First-principles data

Task: estimate the r²SCAN with spin–orbit coupling result for Ti3NbFe4 (P4/mmm).
Answer: orbital moment of Nb for a-axis magnetisation -0.013 μB

Q: What does r²SCAN with spin–orbit coupling give for p-type carriers in monoclinic RhAs2 (P21/c) (remark: The undoped crystal's own electrons and holes change the coefficient by 10 μV/K or more up to 10¹⁹ per cm³ at 600 K and up to 10²⁰ at 900 K, and the second set's often at heavier doping and lower temperature too. Those values hang on the gap, and on giving electrons and holes the same relaxation time. r2SCAN usually makes a gap too narrow. HSE06 gives these bands a gap of 0.68 eV)?
A: The maximum PF/τ at room temperature is 21 ×10¹⁰ W/(m K² s), the maximum PF/τ at 600 K is 54 ×10¹⁰ W/(m K² s) and the maximum PF/τ at 900 K is 80 ×10¹⁰ W/(m K² s).

Task: estimate the r²SCAN+rVV10 shifted to the HSE06 gap result for monoclinic YCa2NaBr8 (P2/m).
Answer: n∞ 1.79, electronic part of the relative permittivity (εel) 3.22, refractive index at a wavelength of 589 nm 1.83, optical anisotropy Δn in the long-wavelength limit 0.026, optical birefringence at 589 nm 0.028 and Abbe number 31

Q: What does r²SCAN+rVV10 give for orthorhombic Cu2CSe3 (Imma)?
A: The atomic volume is 19 Å³ per atom.